crystal  space group  case  theory  remark  result
orthorhombic Ru3CoY2P4  C222, orthorhombic  +2% biaxial strain in the (001) plane  DFT-PBEsol  -  lowest q = 0 optical phonon frequency ν_opt (minus sign if imaginary) 93.58 cm⁻¹
SnSi5  Cmc21  -  GFN1-xTB (tight binding)  -  lowest q = 0 optical phonon frequency ν_opt (minus sign if imaginary) 34.09 cm⁻¹
tetragonal Al2PtNb  P4/mmm, tetragonal  -0.75% uniaxial strain along [001]  HISS  -  lowest q = 0 optical phonon frequency ν_opt (minus sign if imaginary) 102.1 cm⁻¹
tetragonal Cu2LuLaO2Se2  P4mm, tetragonal  -  r²SCAN+D4  -  lowest q = 0 optical phonon frequency ν_opt (minus sign if imaginary) 51.42 cm⁻¹; average high-frequency dielectric constant 7.319; long-wavelength refractive index n_∞ averaged over polarisation directions 2.705
orthorhombic AlGa3P2N2  Amm2, orthorhombic  -  PET-OMat-S (machine-learned potential)  -  lowest q = 0 optical phonon frequency ν_opt (minus sign if imaginary) 93.50 cm⁻¹
monoclinic ZnLi2SiS2Te2  C2, monoclinic  -  PET-OMat-S (machine-learned potential)  -  lowest q = 0 optical phonon frequency ν_opt (minus sign if imaginary) 63.81 cm⁻¹
tetragonal In2Pd  I4/mcm, tetragonal  -1.6% biaxial strain in the (100) plane  DFT-PBEsol  -  lowest q = 0 optical phonon frequency ν_opt (minus sign if imaginary) 76.46 cm⁻¹
In4GaAs5  I-4  -  DFT (r2SCAN)  -  lowest q = 0 optical phonon frequency ν_opt (minus sign if imaginary) 64.88 cm⁻¹
monoclinic Sn4HgCd3S4  Cm, monoclinic  +2% uniaxial strain along [001]  DFT-PBEsol  -  lowest q = 0 optical phonon frequency ν_opt (minus sign if imaginary) 24.39 cm⁻¹
tetragonal In2CuPdAu2  P-4m2, tetragonal  -  hybrid DFT (HSE06)  -  lowest q = 0 optical phonon frequency ν_opt (minus sign if imaginary) 60.41 cm⁻¹
tetragonal Zn6CuMn  P4/mmm, tetragonal  +2% biaxial strain in the (001) plane, other dimensions held  DFT-PBEsol  doubtful: it relaxed to a cell whose proportions differ from the given one's by over 8%  lowest q = 0 optical phonon frequency ν_opt (minus sign if imaginary) 102.3 cm⁻¹
tetragonal Al4NiCuRh6  I4/mmm, tetragonal  -0.75% biaxial strain in the (100) plane  DFT-PBEsol  -  lowest q = 0 optical phonon frequency ν_opt (minus sign if imaginary) 72.94 cm⁻¹
hexagonal In2Ni3Ge  P6/mmm, hexagonal  -2.4% biaxial strain in the (11-20) plane, other dimensions held  PET-MAD-S 1.6 (machine-learned potential)  -  lowest q = 0 optical phonon frequency ν_opt (minus sign if imaginary) 70.83 cm⁻¹
orthorhombic CdCu  Pnma, orthorhombic  -  hybrid DFT (HSE06)  -  lowest q = 0 optical phonon frequency ν_opt (minus sign if imaginary) 51.27 cm⁻¹
Hf2AlC  R3m  on the lattice of Hf2GaC  DFT (r2SCAN)  -  lowest q = 0 optical phonon frequency ν_opt (minus sign if imaginary) 141.3 cm⁻¹
tetragonal ZnTi  P4/nmm, tetragonal  on the lattice of TiAg  hybrid DFT (HSE06)  -  lowest q = 0 optical phonon frequency ν_opt (minus sign if imaginary) 95.58 cm⁻¹